Computed values

crystal, space group, theory, result
BiCrO3, Pnma, r2SCAN+U, unit cell volume (Z = 4) 233.2 Å³; volume per atom 11.66 Å³
ordered Rb0.5Li0.5BiO3, R3, GGA-PBEsol, volume of the unit cell (hexagonal axes) 426.7 Å³; number of atoms in the cell 30
vanadium cobalt nickel silicide V2CoNi2Si4, P3m1, SCAN+rVV10, unit cell volume 118.5 Å³; number of formula units Z 1
K2NiF4-type Cs2CdCl4, I4/mmm, r²SCAN, volume of the conventional unit cell (14 atoms) 475.7 Å³; volume per atom 33.98 Å³
InB3As2Sb2, C2, HSE06, conventional cell volume 302.7 Å³; number of atoms in the cell 16
Y2GaAl5 intermetallic, Amm2, r²SCAN, volume of the conventional unit cell 312.3 Å³; number of formula units Z 2
Hf2Ti2SSe7, P3m1, rVV10, cell volume 285.1 Å³; number of formula units Z 1
BeZnSeTe, R3m, GGA-PBEsol, unit-cell volume (hexagonal axes) 266.6 Å³; number of formula units Z 3
strontium platinum zinc silicide SrPtZn2Si, I4mm, optB88-vdW, cell volume (10 atoms) 197.1 Å³; volume per atom 19.71 Å³
Sn2SbPS6, Cmc21, r2SCAN+rVV10, volume of the unit cell 994.0 Å³; number of atoms in the cell 40
ZrTiZn, P4/nmm, r²SCAN, conventional cell volume (6 atoms) 108.6 Å³
strontium calcium antimonide SrCaSb4, P-1, PET-OMat-S (machine-learned potential), volume of the conventional unit cell 371.4 Å³; number of formula units Z 2
Nb3As4, C2/m, r2SCAN+rVV10, cell volume (Z = 12) 1485 Å³
hafnium molybdenum nitride HfMo2N, Cmmm, PET-OMat-S (machine-learned potential), unit cell volume (8 atoms) 116.4 Å³
calcium tin fluoride CaSnF6, R-3, r²SCAN, unit cell volume (hexagonal axes) 408.5 Å³; number of formula units Z 3
Pt2Rh intermetallic, P-3m1, PET-OMat-S (machine-learned potential), unit cell volume (3 atoms) 45.29 Å³; volume per atom 15.10 Å³
zinc indium sulfide Zn2In2S5, R3m, SCAN, conventional cell volume (hexagonal axes) 592.9 Å³; number of formula units Z 3; volume per atom 21.96 Å³
Hf4Cu4Sn2Si2As3P, Fmm2, SevenNet-0 (machine-learned potential), unit cell volume 1088 Å³; number of formula units Z 4
ordered Al1.5Ga1.5N2As, P3m1, PET-MAD-S 1.6 (machine-learned potential), unit cell volume (12 atoms) 169.5 Å³
iron nickel boride FeNiB, Fmmm, GGA-PBE, cell volume V 214.0 Å³; number of formula units Z 8
cobalt rhodium silicide CoRh3Si8, Pm-3m, GGA-PBEsol, volume of the unit cell 171.5 Å³; number of atoms in the cell 12; volume per atom 14.29 Å³
RuO2, Pa-3, MS2, unit cell volume (12 atoms) 113.2 Å³; volume per atom 9.430 Å³
ordered RbCl0.25Br0.75, Pm-3m, vdW-DF2, cell volume V (8 atoms) 332.0 Å³
Zr2ZnIn intermetallic, I4/mmm, HSE06, unit cell volume (Z = 2) 162.2 Å³; volume per atom 20.27 Å³
strontium lead fluoride SrPbF4, P4/mmm, PET-OMAD-S (machine-learned potential), unit cell volume 99.12 Å³; number of formula units Z 1; volume per atom 16.52 Å³
Lu3Sc3Se4S4, P-1, MACE-MPA-0 (machine-learned potential), unit cell volume (14 atoms) 319.4 Å³
magnesium zinc telluride MgZnTe2, Pnma, HSE06, conventional cell volume 584.4 Å³; number of formula units Z 4
thorium titanium oxide Th2Ti2O7, Fd-3m, r2SCAN+U, unit cell volume (Z = 8) 1160 Å³
titanium osmium germanide TiOs2Ge, Fm-3m, LDA, volume of the conventional unit cell 220.2 Å³; number of formula units Z 4
Ba4(CN2)N2, Pnma, r²SCAN, volume of the unit cell (36 atoms) 792.0 Å³
chromium titanium niobium nitride CrTiNbN3, P3m1, PET-OMat-S (machine-learned potential), conventional cell volume (Z = 1) 58.69 Å³
Pb2NiOsO6, P21/c, r²SCAN, unit cell volume (Z = 2) 246.8 Å³